Computed values

- Li2Sn2S3 (C2/m): r2SCAN+rVV10 cell volume (14 atoms) 298.2 Å³
- Ga₃N₂P (No. 156): MACE-MPA-0 (machine-learned potential) cell volume (12 atoms) 171.8 Å³, volume per atom 14.32 Å³
- RbRu₃O₆ (rubidium ruthenium oxide) (No. 2): r2SCAN+rVV10 cell volume (Z = 2) 299.0 Å³
- MnTaF₆ (manganese tantalum fluoride) (No. 2): r2SCAN+U cell volume 118.3 Å³, number of formula units Z 1